Fe6Ga2B(11-20) slab (P-62m), 2 Fe termination above Ga2B and, on the other side, Fe termination above 2 Fe by r2SCAN meta-GGA -> average surface energy 1.98 J/m², mean tensile surface stress τ (in-plane average) 0.6 N/m
A-site-ordered perovskite CaPd3V4O12(211) slab, O termination above CaV (out of CaPdV2), O, O and O and, on the other side, O termination above PdV (out of CaPdV2) and O by r2SCAN meta-GGA -> average surface energy 0.84 J/m², mean tensile surface stress τ (in-plane average) -0.8 N/m